First-principles data

Task: estimate the PBEsol result for tetragonal GaFeV2N in P4/mmm (remark: doubtful: the cell is unstable against strain in DFT).
Answer: VRH shear modulus G 98.38 GPa, E_VRH 257.4 GPa, c11 425.3 GPa, c12 130.8 GPa, c13 127.8 GPa and c33 388.5 GPa

Q: What does PET-OMAD-S (machine-learned potential) give for trigonal Zr3TiC2Sn2 in P3m1?
A: The VRH shear modulus G is 78.05 GPa, the E_VRH is 193.7 GPa, the c11 is 222.6 GPa, the c12 is 75.06 GPa, the c13 is 73.79 GPa and the c33 is 231.3 GPa.

Q: What does PET-MAD-S 1.6 (machine-learned potential) give for trigonal Zn2CdSeTe2 in P3m1?
A: The VRH shear modulus G is 19.65 GPa, the E_VRH is 51.51 GPa, the c11 is 72.81 GPa, the c12 is 28.77 GPa, the c13 is 29.78 GPa and the c33 is 87.53 GPa.

Task: estimate the PBEsol result for rhombohedral PbCaAgNaCl6 in R3.
Answer: VRH shear modulus G 7.53 GPa, E_VRH 20.90 GPa, c11 41.60 GPa, c12 27.57 GPa, c13 26.12 GPa and c33 36.41 GPa